harmonic phonons in HSE06 (as a correction to r²SCAN's) predicts that Ag3AsS4 [Pmn2_1] has a S_vib (298 K, HSE06) of 308.8 J/(mol K), a HSE06 harmonic constant-volume heat capacity CV at 298 K of 184.0 J/(mol K), an upper edge divided by lower edge of the lowest-frequency gap in the HSE06 phonon spectrum (set to 1 without a gap) of 1.12, a highest Γ-point phonon frequency without LO-TO splitting (HSE06) of 407 cm-1, a minimum phonon frequency ω_min from the HSE06 hybrid functional (negative if imaginary, otherwise 0) of 0 cm-1 and a lowest zone-center optical phonon frequency (HSE06, imaginary shown as negative) of 30 cm-1.

PBEsol+DMFT gives SnFe3 [P6_3/mmc] (+1% biaxial strain parallel to (10-10), zero out-of-plane strain) a γel of 155.92 mJ/(mol K²).

r²SCAN predicts that Mn2PdPt5 [Pbam] has an E_above_hull of 0.0 meV per atom, an E_coh of 5.36 eV per atom, a Fermi-level density of states of 0.75 per eV per atom, a band-structure Sommerfeld coefficient γ_band of 14.08 mJ/(mol K²), a mass per unit volume of 16.6 g/cc and a spin-orbit-corrected formation energy per atom of -0.474 eV per atom.

r²SCAN gives Be2CaN2 [I4/mcm] a vibrational entropy S_vib at T = 50 K of 2.0 J/(mol K), a vibrational entropy S_vib at T = 100 K of 12.5 J/(mol K), a vibrational entropy S_vib at T = 200 K of 40.5 J/(mol K), a vibrational entropy S_vib at T = 298 K of 66.5 J/(mol K), a vibrational entropy S_vib at T = 600 K of 131.0 J/(mol K) and a vibrational entropy S_vib at T = 1000 K of 188.0 J/(mol K).

PBEsol+DMFT gives the (001) surface of V2WSi6 [C222] (6.4 Å film) a γel of 34.263 mJ/(mol K²).

r²SCAN predicts that AlPtZr2 [Amm2] has an E_above_hull of 95 meV per atom, an E_coh of 5.96 eV per atom, a Fermi-level density of states of 0.95 per eV per atom, a band-structure Sommerfeld coefficient γ_band of 8.96 mJ/(mol K²), a mass per unit volume of 8.64 g/cc and a spin-orbit-corrected formation energy per atom of -0.798 eV per atom.

PBEsol gives GaSc4YN6 [P-3m1] a softest optical mode frequency at q = 0 (negative if unstable) of 84.17 cm-1, an average linear thermal expansion coefficient at 300 K of 9.435 ×10⁻⁶ K⁻¹, a Grüneisen parameter at 300 K of 2.020, a Cp(300 K) of 239.2 J/(mol K) and an entropy at 298.15 K of 222.0 J/(mol K).

r²SCAN gives Zn5IrRh2 [I4/mmm] an E_above_hull of 16 meV per atom, an E_coh of 3.55 eV per atom, a Fermi-level density of states of 0.30 per eV per atom, a band-structure Sommerfeld coefficient γ_band of 5.60 mJ/(mol K²), a mass per unit volume of 11.23 g/cc and a spin-orbit-corrected formation energy per atom of -0.368 eV per atom.

r²SCAN gives Ca3MnP3 [Imm2] an E_above_hull of 89 meV per atom, an E_coh of 3.93 eV per atom, a Fermi-level density of states of 0.26 per eV per atom, a band-structure Sommerfeld coefficient γ_band of 4.20 mJ/(mol K²) and a mass per unit volume of 2.75 g/cc.

r²SCAN predicts that Ni2Rh3Pt [C2/m] has an E_above_hull of 45 meV per atom, an E_coh of 5.22 eV per atom, a Fermi-level density of states of 1.16 per eV per atom, a band-structure Sommerfeld coefficient γ_band of 16.38 mJ/(mol K²), a mass per unit volume of 13.04 g/cc and a spin-orbit-corrected formation energy per atom of -0.007 eV per atom.

r²SCAN gives BiGa2In3 [Pn-3m] an E_above_hull of 113 meV per atom, an E_coh of 2.44 eV per atom, a Fermi-level density of states of 0.50 per eV per atom, a band-structure Sommerfeld coefficient γ_band of 7.02 mJ/(mol K²), a mass per unit volume of 7.09 g/cc and a spin-orbit-corrected formation energy per atom of 0.089 eV per atom.

r²SCAN gives Zn6RhNi5 [Cmmm] an E_above_hull of 5 meV per atom, an E_coh of 3.42 eV per atom, a Fermi-level density of states of 0.39 per eV per atom, a band-structure Sommerfeld coefficient γ_band of 10.9 mJ/(mol K²) and a mass per unit volume of 9.19 g/cc.

r²SCAN predicts that MnFe3 [Pm-3n] has an E_above_hull of 123 meV per atom, an E_coh of 4.18 eV per atom, a Fermi-level density of states of 0.35 per eV per atom, a band-structure Sommerfeld coefficient γ_band of 3.32 mJ/(mol K²) and a mass per unit volume of 7.56 g/cc.

PBEsol+DMFT predicts that ZnPdRhLi [F-43m] has a γel of 5.188 mJ/(mol K²).

r²SCAN predicts that Zn3AuBa4 [Pmm2] has an E_above_hull of 22 meV per atom, an E_coh of 2.32 eV per atom, a Fermi-level density of states of 0.90 per eV per atom, a band-structure Sommerfeld coefficient γ_band of 17.04 mJ/(mol K²), a mass per unit volume of 5.64 g/cc and a spin-orbit-corrected formation energy per atom of -0.326 eV per atom.

r²SCAN gives MnCoRuZn [F-43m] an E_above_hull of 137 meV per atom, an E_coh of 3.95 eV per atom, a Fermi-level density of states of 0.82 per eV per atom, a band-structure Sommerfeld coefficient γ_band of 7.68 mJ/(mol K²) and a mass per unit volume of 9.22 g/cc.

r²SCAN+rVV10 gives SnCuSbTe3 [P2_1/m] an E_above_hull of 57 meV per atom, an E_coh of 3.10 eV per atom, a Fermi-level density of states of 0.26 per eV per atom, a band-structure Sommerfeld coefficient γ_band of 3.60 mJ/(mol K²), a mass per unit volume of 6.44 g/cc and a spin-orbit-corrected formation energy per atom of -0.103 eV per atom.

r²SCAN+rVV10 predicts that SnP15 [P-1] has an E_above_hull of 58 meV per atom, an E_coh of 3.50 eV per atom, a Fermi-level density of states of 0.12 per eV per atom, a band-structure Sommerfeld coefficient γ_band of 4.6 mJ/(mol K²), a mass per unit volume of 2.84 g/cc and a spin-orbit-corrected formation energy per atom of 0.047 eV per atom.

r²SCAN predicts that Y3Zr2NbN6 [C2/m] has an E_above_hull of 40 meV per atom, an E_coh of 6.74 eV per atom, a Fermi-level density of states of 0.32 per eV per atom, a band-structure Sommerfeld coefficient γ_band of 9.1 mJ/(mol K²) and a mass per unit volume of 6.73 g/cc.

r²SCAN gives the PtSn4 IMC a reaction volume change ΔV/V0 (elements → compound) of -4.62 %, a heat of formation (ΔH_form) of -155.0 kJ/mol and a ΔE vs. competing phases of -3.75 kJ/mol.

r²SCAN, harmonic gives NiKF5 [Pna2_1] an upper-to-lower edge frequency ratio of the lowest phonon band gap (r2SCAN, 1 if no gap) of 1.18, a r2SCAN ZPE of 57.0 meV per atom and a vibrational contribution to the entropy at 298 K using the r²SCAN functional of 175.0 J/(mol K).

PBEsol+DMFT predicts that Al3Pd2PtZr3 [P-62m] has a γel of 15.021 mJ/(mol K²).

r²SCAN gives Ag2IrMg8 [C2/m] an E_above_hull of 44 meV per atom, an E_coh of 2.59 eV per atom, a Fermi-level density of states of 0.34 per eV per atom, a band-structure Sommerfeld coefficient γ_band of 8.9 mJ/(mol K²), a mass per unit volume of 4.71 g/cc and a spin-orbit-corrected formation energy per atom of -0.177 eV per atom.

r²SCAN predicts that AlBa2LiSi2 [Ibam] has an E_above_hull of 0.0 meV per atom, an E_coh of 3.57 eV per atom, a Fermi-level density of states of 0.08 per eV per atom, a band-structure Sommerfeld coefficient γ_band of 1.08 mJ/(mol K²) and a mass per unit volume of 3.79 g/cc.